Computed values

r2SCAN+rVV10 run on orthorhombic C8H6Br2N2S [Pca21, No. 29] finished: volume of the conventional unit cell (Z = 4) = 956.1 Å³
rev-vdW-DF2 run on α-TiCl3 [R-3, No. 148] finished: conventional cell volume (hexagonal axes, 24 atoms) = 534.9 Å³
DFT-r2SCAN run on orthorhombic ordered In0.5Al0.5F2 [Pnma, No. 62] finished: volume of the conventional unit cell (24 atoms) = 325.9 Å³
r2SCAN+rVV10 run on monoclinic K2PrErSe4 [P2/m, No. 10] finished: conventional cell volume = 235.6 Å³, number of atoms in the cell = 8, volume per atom = 29.45 Å³
PET-OMAD-S (machine-learned potential) run on tetragonal La2AsPO8 [I-4, No. 82] (remark: doubtful: the cells may differ in a second way, such as a distortion that only some of them made, so their differences needn't come from the stated change) finished: unit cell volume = 317.9 Å³, number of formula units Z = 2
PET-OMat-S (machine-learned potential) run on monoclinic V4Pd4Ag3Au [C2, No. 5] finished: cell volume V (Z = 2) = 364.3 Å³
PET-OMat-S (machine-learned potential) run on cubic MgScIrSn [F-43m, No. 216] finished: volume of the unit cell (16 atoms) = 287.7 Å³
SOGGA11 run on tetragonal ReGaSi [P4/nmm, No. 129] finished: cell volume V (Z = 2) = 85.66 Å³
DFT-PBEsol run on Na2Co3P2Cl2 [C2/c] finished: conventional cell volume (Z = 4) = 599.6 Å³, volume per atom = 16.66 Å³
DFT-r2SCAN run on triclinic AuPbAsO4 [P-1, No. 2] finished: cell volume V (Z = 2) = 228.5 Å³, volume per atom = 16.32 Å³
DFT-r2SCAN run on orthorhombic IrCo2Al4 [Cmmm, No. 65] finished: volume of the conventional unit cell (Z = 2) = 188.6 Å³, volume per atom = 13.47 Å³
r2SCAN+SOC run on Lu2HfC2 [Immm] finished: conventional cell volume (10 atoms) = 166.6 Å³, volume per atom = 16.66 Å³
PET-MAD-S 1.6+D3(BJ) (machine-learned potential) run on rhombohedral In3Ga3AlSb7 [R3m, No. 160] finished: unit cell volume (hexagonal axes, Z = 3) = 1305 Å³, volume per atom = 31.08 Å³
rVV10 run on trigonal WTiSe3Te [P3m1, No. 156] finished: unit cell volume (12 atoms) = 278.1 Å³, volume per atom = 23.17 Å³
DFT-r2SCAN run on monoclinic ordered YHf0.5Zr0.5As2 [P2/m, No. 10] finished: volume of the conventional unit cell = 176.4 Å³, number of atoms in the cell = 8, volume per atom = 22.05 Å³
DFT-PBE run on orthorhombic Gd3GaO6 [Cmc21, No. 36] finished: volume of the conventional unit cell = 566.4 Å³, number of atoms in the cell = 40, volume per atom = 14.16 Å³
r2SCAN+U run on monoclinic K4Fe3GaO8 [Cc, No. 9] finished: volume of the unit cell (Z = 4) = 971.5 Å³, volume per atom = 15.18 Å³
r2SCAN+U run on orthorhombic TlPuWO6 [Imma, No. 74] finished: cell volume = 611.3 Å³, number of formula units Z = 4
DFT-PBEsol run on tetragonal ordered YGa0.2Al0.8 [P4/mmm, No. 123] finished: conventional cell volume = 224.9 Å³, number of atoms in the cell = 10
DFT-PBEsol run on tetragonal TaAu [P4/mmm, No. 123] finished: unit cell volume (2 atoms) = 33.93 Å³
r2SCAN+rVV10 run on rhombohedral TlSmS2 [R-3m, No. 166] finished: unit cell volume (hexagonal axes) = 322.1 Å³, number of formula units Z = 3
DFT-r2SCAN run on trigonal Sc6Sn2O [P-3m1, No. 164] finished: cell volume (9 atoms) = 179.5 Å³, volume per atom = 19.95 Å³
DFT-r2SCAN run on Ga2Ti5N3 [R-3m] finished: cell volume V (hexagonal axes) = 366.3 Å³, number of formula units Z = 3
DFT-r2SCAN run on trigonal Li3Nb6O11 [P-3m1, No. 164] finished: cell volume = 232.8 Å³, number of formula units Z = 1, volume per atom = 11.64 Å³